Calculated properties

Bi(IO3)3 (R-3, rhombohedral)
functional: r2SCAN+rVV10
magnetization M: 0.00 μB per atom

Na2Sr2Hg (P4/mmm, tetragonal)
functional: GGA-PBEsol
magnetization M: 0.00 μB per atom

BaSrPb (Pmc2_1, orthorhombic)
functional: r2SCAN+rVV10
magnetization M: 0.00 μB per atom

SrCuSbOS2 (P2_1/m, monoclinic)
functional: r2SCAN+rVV10
magnetization M: 0.00 μB per atom

PmMgAg2 (Fm-3m, cubic)
functional: r²SCAN
remark: 4f moments left out
magnetization M: 0.00 μB per atom

CuZn4PS3 (R3m, rhombohedral)
functional: r²SCAN
magnetization M: 0.00 μB per atom

MgAl2Se4 (R-3m, rhombohedral)
functional: GGA-PBE
magnetization M: 0.00 μB per atom

Sr2TaO4 (I4/mmm, tetragonal)
functional: r2SCAN+rVV10
magnetization M: 0.00 μB per atom